Computed values

HSE predicts that Y6CoS5 (space group C2/m) has a calculated single-spin-channel band gap of 0.71 eV. HSE gives CsSrMn$_{2}$Cl$_{8}$ (space group P$\bar{3}$) a calculated single-spin-channel band gap of 6.15 eV. HSE gives RbNiTc$_{2}$O$_{8}$ (space group C2/m) a calculated single-spin-channel band gap of 4.12 eV. HSE predicts that CoPtCrO$_{6}$ (space group C2/c) has a calculated single-spin-channel band gap of 4.20 eV. HSE predicts that Ba$_{4}$RhTi$_{3}$O$_{12}$ (space group P3m1) has a calculated single-spin-channel band gap of 2.86 eV. HSE predicts that Rb$_{4}$NaHg$_{3}$F$_{12}$ (space group Im$\bar{3}$m) has a calculated single-spin-channel band gap of 3.85 eV. HSE gives RbMnUS$_{3}$ (space group Cmcm) a calculated single-spin-channel band gap of 3.51 eV. HSE predicts that Fr2Cu2VTe4 (space group C222) has a calculated single-spin-channel band gap of 2.07 eV. HSE predicts that NiOCl (space group Pmmn) has a calculated single-spin-channel band gap of 3.56 eV. HSE predicts that Rb$_{2}$CoBeH$_{6}$ (space group P$\bar{3}$m1) has a calculated single-spin-channel band gap of 4.63 eV. HSE predicts that Rb$_{6}$SiF$_{12}$ (space group R$\bar{3}$) has a calculated single-spin-channel band gap of 8.64 eV. HSE predicts that BaNiNp$_{2}$S$_{4}$ (space group Cmcm) has a calculated single-spin-channel band gap of 1.07 eV.